DFT results

We ran SevenNet-l3i5 (machine-learned potential) on cubic K2TiTaO6 [#225] and found that its volume of the conventional unit cell is 512.6 Å³ and its number of formula units Z is 4.

We ran r2SCAN on rock-salt scandium monoarsenide [#225] and found that its volume of the conventional unit cell is 164.1 Å³, its number of formula units Z is 4 and its volume per atom is 20.52 Å³.